When Nb6MoSn (Pm-3) is calculated with DFT-PBEsol, the volume is 17.7 Å³/atom.
We ran r2SCAN with HSE06 band edges on a substitutional Y impurity at the Ba site in Ba2LaNbO6 (C2/m, No. 12) (remark: further charges may be stable) and found that its zero phonon line (hole capture at charge 0) is 4.01 eV, its relaxation energy (hole capture at charge 0) is 0.93 eV, its mean phonon energy (hole capture at charge 0) is 73 meV, its lower bound on the Huang Rhys factor (hole capture at charge 0) is 12.8, its classical barrier to nonradiative capture (hole capture at charge 0) is 2.55 eV and its emission peak if radiative (hole capture at charge 0) is 3.08 eV.
We ran DFT-r2SCAN on a substitutional Ta impurity at the Hf site in HfO4Zn2 (Pbam, No. 55) (substituted fraction x = 1/4) and found that its computed widest gap near the Fermi level is 2.884 eV and its computed gap between filled and empty levels is 0.000 eV.
When Ge3O6Sn (R3, No. 146) is calculated with SCAN0, the computed band gap is 4.85 eV.
We ran DFT-r2SCAN on OSc6Sn2 (Fm-3m, No. 225) and found that its electrons outside the atoms per formula unit is 0.17.
When BaNi3Au2 (P6/mmm) is calculated with DFT-r2SCAN, the field gradient Vzz (Ba) is 12.9 ×10²¹ V/m², the field gradient's asymmetry (Ba) is 0.00, the quadrupole coupling size (Ba) is 73.7 MHz and the highest NQR line (Ba) is 36.8 MHz.
When Ca2Ga3Ge (Cm, No. 8) is calculated with DFT-r2SCAN, the permittivity at 633 nm (ε1) is 2.5 and the permittivity at 633 nm (ε2) is 19.
When C12H14N2O2 (P-1, No. 2) is calculated with r2SCAN+rVV10, the energy above hull is 121 meV/atom, the cohesive energy is 4.92 eV/atom and the density is 1.43 g/cm³.
We ran r2SCAN+rVV10 on Cd4Mg10SnTe16 (Imm2, No. 44) and found that its density is 4.49 g/cm³ and its cohesive energy is 2.95 eV/atom.
We ran DFT-r2SCAN on Ba2GaSn3 (Cm, No. 8) and found that its states at the Fermi level per eV per atom of its element (Ba 5d) is 0.48, its states at the Fermi level per eV per atom of its element (Ga 4s) is 0.065, its states at the Fermi level per eV per atom of its element (Ga 4p) is 0.40, its states at the Fermi level per eV per atom of its element (Sn 5s) is 0.023 and its states at the Fermi level per eV per atom of its element (Sn 5p) is 0.32.
We ran DFT-r2SCAN on Au3GaSn (C2/m, No. 12) and found that its unscreened plasma energy of free electrons is 5.81 eV, its least unscreened plasma energy over polarisations is 5.44 eV, its lowest plasmon is 10.09 eV, its plasmonic quality −ε1/ε2 at 633 nm is 0.97, its sunlight absorbed by an opaque piece is 22 % and its daylight through a 10 nm film is 19 %.
When Ag2IrF8 (C2/m) is calculated with r2SCAN+rVV10, the volume is 14.0 Å³/atom.
When Al2GeSe6Zn (Fdd2, No. 43) is calculated with r2SCAN+rVV10, the density is 4.50 g/cm³, the energy above competing phases is 23 meV/atom and the cohesive energy is 3.69 eV/atom.
We ran r2SCAN+rVV10 on AsInPd5 (P4/mmm, No. 123) and found that its bulk modulus is 170 GPa.
When ZnAl2GeN4 (I-42m) is calculated with DFT-r2SCAN, the energy above hull is 9 meV/atom, the cohesive energy is 4.94 eV/atom and the density is 4.74 g/cm³.
We ran r2SCAN+rVV10 on 25La2O3·43.7SrO·21.2ZrO2·10HfO2 glass (remark: a learned potential made the glass) and found that its harmonic heat capacity (500 K) is 0.410 J/(g K) and its harmonic heat capacity (600 K) is 0.418 J/(g K).
We ran DFT-r2SCAN on BaCoGe2Pb (I4mm, No. 107) and found that its density is 8.094 g/cm³, its mean distance to the nearest neighbour is 2.666 Å, its lattice constant a is 4.625 Å, its lattice constant c is 10.53 Å and its mean distance from the Co site to its 5 nearest neighbours is 2.475 Å.
When InN4ScY2 (Cmmm, No. 65) is calculated with PET-OMAD-S (machine-learned potential), the volume is 13.2 Å³/atom.
When defect chalcopyrite Ga2HgSe4 (I-4, No. 82) is calculated with r2SCAN+rVV10, the electron density of states mass is 0.15 m_e, the effective density of conduction states at 300 K is 1.4e+18 per cm³, the distance to the next conduction band is 1.53 eV, the hole mass is 0.70 m_e, the hole density of states mass is 1.3 m_e and the effective density of valence states at 300 K is 3.9e+19 per cm³.
We ran DFT-r2SCAN on MgO6PdSr3 (R-3c, No. 167) and found that its bulk modulus is 118 GPa.
When LaS6Y3 (P2_1/m, No. 11) is calculated with DFT-r2SCAN, the mean Bader basin volume (La) is 20.7 Å³, the mean Bader basin volume (Y) is 14.6 Å³ and the mean Bader basin volume (S) is 29.5 Å³.
When FePdSe4 (C2/m, No. 12) is calculated with r2SCAN+rVV10, the shear modulus is 24.0 GPa, the Young's modulus is 62.6 GPa, the Poisson ratio is 0.30, the density is 6.72 g/cm³, the hydrostatic bulk modulus is 47.3 GPa and the universal anisotropy index is 2.8.
When Cl5CuFr2 (I4mm, No. 107) is calculated with DFT-HSE06, the computed least direct gap is 1.33 eV, the computed band gap with spin-orbit coupling is 1.04 eV and the computed least direct gap with spin-orbit coupling is 1.30 eV.
When AuCuSn6 (R-3, No. 148) is calculated with r2SCAN-L, the density of states within about 0.2 eV of the Fermi level is 0.458 states/eV per atom.